Computed values

- Ba2LuH3O2 (Cccm): r²SCAN+U, at the ground state's structure estimated EC − E_5d(Ce³⁺) 0.74 eV